Calculated properties

[r2SCAN with HSE06 band edges] Ruddlesden-Popper Ba2ZrO4 (I4/mmm), interstitial H: trap level Et − Ev (−1/+1) = 3.26 eV, trap depth Ec − Et (−1/+1) = 1.34 eV